Simulation summary

crystal; symmetry; method; S_vib at 50 K [J/(mol K)]; S_vib at 100 K [J/(mol K)]; S_vib at 200 K [J/(mol K)]; S_vib at 298 K [J/(mol K)]; S_vib at 600 K [J/(mol K)]; S_vib at 1000 K [J/(mol K)]
rhombohedral YInSe2; R3m, no. 160; r2SCAN+rVV10; 36.8; 82.4; 143.6; 181.6; 250.4; 301.2
monoclinic SrCaMnGaO5; C2, no. 5; r2SCAN+U; 9.9; 45.0; 123.3; 189.0; 326.7; 436.5
cubic Cs2NaMoBr6; Fm-3m, no. 225; r2SCAN+U+rVV10; 117; 239; 393; 489; 661; 787
monoclinic RbAuBr4; P21/c, no. 14; r2SCAN+rVV10; 71.4; 144.0; 235.8; 292.8; 396.0; 472.2
SrMgV(PO4)2; P-1; r2SCAN+U; 13; 53; 142; 218; 395; 547
trigonal Bi3Te2S; P-3m1, no. 164; r2SCAN+rVV10; 64.2; 138.6; 232.8; 291.0; 394.2; 470.4
tetragonal LaGa2Al2; I4/mmm, no. 139; DFT-r2SCAN; 17.0; 56.5; 122.5; 168.0; 252.0; 315.0
CeCo4B4-type DyRh4B4; -; DFT-r2SCAN; 18.9; 67.5; 154.8; 223.2; 363.6; 474.3
monoclinic RhSi; P21/c, no. 14; DFT-r2SCAN; 2.4; 11.6; 32.4; 48.8; 81.4; 106.4
rhombohedral La3PdO6; R-3, no. 148; DFT-r2SCAN; 17; 64; 162; 241; 400; 524
triclinic CuC6O4N8H4; P-1, no. 2; r2SCAN+rVV10; 34; 104; 225; 322; 564; 794
triclinic TlSbH2Cl8; P-1, no. 2; r2SCAN+rVV10; 101; 203; 350; 451; 641; 785
tetragonal Hg2SiTe4; I-4, no. 82; r2SCAN+rVV10; 76.3; 156.1; 259.0; 324.1; 443.1; 532.0
orthorhombic In2TiO5; Pnma, no. 62; DFT-r2SCAN; 9.6; 38.4; 102.4; 158.4; 279.2; 376.0
Ti3O3N2; Cmcm; DFT-r2SCAN; 4.0; 22.4; 74.4; 124.8; 240.8; 336.8
monoclinic Cd2PCl2; P21/c, no. 14; DFT-r2SCAN; 36.5; 83.5; 151.0; 196.5; 280.5; 343.5